Computed values

Compound; Symmetry; Case; Method; Remark; Result; experimental value
CuPtGaO4; Imma; -; r²SCAN+U; -; "absolute value of eQV_zz/h at the gallium nucleus 15.6 MHz; highest NQR transition frequency for Ga 8.85 MHz"; -
Zr5Cu6; Cmmm; -; r²SCAN, for the best-conducting or the mean polarisation; above a zero of ε1 at 0.67 eV that is too damped to count; lowest plasmon resonance energy (max-conductivity or avg. polarization) 14.66 eV; -
Cr3O8P2; P21/c; neutral vacant chromium site, site 2a at 0 0 0, Cr-rich; r²SCAN+U; -; net moment change 2 μB; -
kamchatkite ClCu3KO9S2; Pnma; -; r²SCAN shifted to the HSE06 gap; -; "long-wavelength index of refraction 1.74; ion-clamped dielectric constant 3.04; optical constant n at 589 nm 1.79; long-wavelength refractive-index anisotropy 0.063; birefringence Δn at 589 nm 0.065; Abbe's number 21"; ClCu3KO9S2 (kamchatkite, Pna21): refractive index = 1.695 (at 589 nm, least principal value)
β-Mo2N (001) deposited on orthorhombic strontium hafnate (010); -; -; r²SCAN+rVV10; this method failed a lab check: work of separation; interface separation energy 2.59 J/m2; -
cubic cobalt monosilicide (100) deposited on trigonal Sb2Te (0001); -; -; r²SCAN+rVV10; -; "interface separation energy 1.20 J/m2; minimum interfacial distance 2.45 angstrom; contact potential difference 0.30 eV"; -
titanium nickel antimonide Ti2NiSb2; P63/mmc; -; DFT-r2SCAN; -; "orbital-resolved DOS at E_F for Ti 3d (eV⁻¹ per Ti atom) 0.87; orbital-resolved DOS at E_F for Ni 3d (eV⁻¹ per Ni atom) 0.26; orbital-resolved DOS at E_F for Sb 5s (eV⁻¹ per Sb atom) 0.005; orbital-resolved DOS at E_F for Sb 5p (eV⁻¹ per Sb atom) 0.047"; -
LuI3; R-3; -; r²SCAN+rVV10; -; "average Bader volume of Lu 15.2 Å3; average Bader volume of I 48.6 Å3"; -
double perovskite La2NiO6Ti; -; -; r²SCAN+U; -; "Δa/a_0 in percent at a ΔV/V_0 of 1% 0.24; percent change in lattice parameter b per 1% change in volume 0.44; percent c-axis strain at 1% volumetric strain 0.29"; -
hafnium tin oxide Hf3SnO8; P1; (1-11) slab; DFT-r2SCAN; -; surface energy 1.38 J/m2; -
As4HfNi3PdTiZr; Pm; -; DFT-r2SCAN; -; second-order elastic constant C46 -2.9 GPa; -
Ca2AuSb; Amm2; -; r²SCAN+rVV10; -; "ε_2 at 0.5 eV excluding the intraband (Drude) term 10; ε_2 at 0.75 eV excluding the intraband (Drude) term 11; ε_2 at 1 eV excluding the intraband (Drude) term 7.2; ε_2 at 1.25 eV excluding the intraband (Drude) term 5.8; ε_2 at 1.5 eV excluding the intraband (Drude) term 7.1; ε_2 at 2 eV excluding the intraband (Drude) term 14"; -